Simulation summary

formula & symmetry & functional & volume of the conventional unit cell [Å³] & number of formula units Z \\
\hline
Pd$_{2}$AgGa$_{8}$ & C2/m & DFT-r2SCAN & 392.3 & 2 \\